At the r²SCAN level, MgHf2Ag (space group P4mm) shows a colour CIELAB (L*) of 81, a colour CIELAB (a*) of 0.00, a colour CIELAB (b*) of 0.00 and a colour CIELAB (C*) of 1. At the r2SCAN with HSE06 band edges level, a N substitutional on O in coesite (SiO2) (site 8f at 0.21 0.46 0.98, in the growth that favours it most) shows a formation energy with Fermi level in mid gap of 2.26 eV. According to r²SCAN, Y4AsSbBi2 (space group P2/m) has a density of states within about 0.2 eV of the Fermi level of 0.114 states/eV per atom. At the r²SCAN level, Y2CuAl (space group Amm2, #38) shows a states at the Fermi level of 0.87 per eV per atom. According to LDA, SnSeTe (space group P-3m1, #164) (+3% biaxial strain in the (0001) plane) (remark: doubtful: it relaxed to a cell whose proportions differ from the given one's by over 8%) has a lowest optical phonon at the zone centre (negative if imaginary) of 41.18 cm⁻¹. According to optPBE-vdW, MnCo4Al5 (space group P4/mmm, #123) has a density of states within about 0.2 eV of the Fermi level of 0.452 states/eV per atom, a spin polarisation near the Fermi level of -20.46 % and a largest spin moment on one atom of 1.880 μB. According to SCAN, In3S4 (space group Cmmm, #65) (on the lattice of Sc3S4) has a density of states within about 0.2 eV of the Fermi level of 0.124 states/eV per atom. According to r2SCAN+rVV10, Cmcm ZrSi2(010) on I4/mmm Ba3In2O6(001) (remark: this method failed a lab check: work of separation) has a work of separation of 1.73 J/m². At the r²SCAN level, GaAlO3 (space group R32, #155) shows a thermal pressure at 300 K (a) of 4.5 MPa/K, a thermal pressure at 300 K (b) of 4.5 MPa/K and a thermal pressure at 300 K (c) of 4.5 MPa/K. At the r²SCAN level, ScPdPtCu (space group F-43m, #216) shows an interband ε2 (0.5 eV) of 108, an interband ε2 (0.75 eV) of 71, an interband ε2 (1 eV) of 24, an interband ε2 (1.25 eV) of 13, an interband ε2 (1.5 eV) of 14 and an interband ε2 (2 eV) of 15. At the HSE06 level, NH4HPO3F (space group P-1) shows a calculated band gap of 7.5 eV. According to r²SCAN, Sr2YSbO6 (space group P21/c, #14) has an elastic constant (C11) of 239 GPa, an elastic constant (C12) of 113 GPa, an elastic constant (C13) of 89.3 GPa, an elastic constant (C22) of 238 GPa, an elastic constant (C23) of 79.3 GPa and an elastic constant (C33) of 266 GPa.